Computed values

Within the study of adsorption in HSE06+D4 (starting from r²SCAN's structures), Ta2GaC MAX phase(0001) surface (remark: on one of two sides that nearly tie) is found to have an adsorption energy E_ads of H2O calculated using HSE06 with the D4 dispersion correction of -0.82 eV.